DFT results

NbHf$_{2}$S$_{3}$Te$_{3}$ (P3m1), (0001)-plane biaxial strain: -3% / PBEsol+DMFT / Sommerfeld coefficient 13.392 mJ/(mol K²)
OsSc$_{2}$ (I4/mmm) / r2SCAN, quasi-harmonic to first order, at constant pressure, with the electrons' part, if any / r2SCAN isobaric heat capacity at 300 K 70.8 J/(mol K)